Calculated properties

## Cl8 K2 U1 (space group C2/m)
r2SCAN+rVV10 shifted to the HSE06 gap results
computed absorption onset relative to the band gap: 0.40 eV
direct-transition absorption onset at α = 10 × 10⁴ cm⁻¹: 1.96 eV
direct optical absorption coefficient α at λ = 589 nm: 14 per μm
ideal solar cell efficiency for a 0.5 μm thick absorber with direct absorption only: 21.3 %

## SrGeV2O8 (space group C2/c)
r²SCAN results
Δa/a (%) per 1% ΔV/V: 0.57
percent change in lattice parameter b per 1% change in volume: 0.06
percent change in lattice parameter c per 1% change in volume: 0.54

## Ca2 Pt1 Rh1 Si2 (space group P2₁/m), +1.5% biaxial (001) strain at constant perpendicular cell length
PET-OMat-S (machine-learned potential) results
ΔE vs. the undeformed cell: 3.971 meV/atom
mean biaxial stress (tension positive): 1.997 GPa

## C8H11FN6O7 (space group Cc)
r2SCAN+rVV10 shifted to the HSE06 gap results
refractive index in the long-wavelength limit: 1.76
optical permittivity ε_opt: 3.11
index of refraction at 589 nm: 1.81
Δn (long-wavelength limit): 0.435
birefringence value (Δn) at λ = 589 nm: 0.493
V_d: 19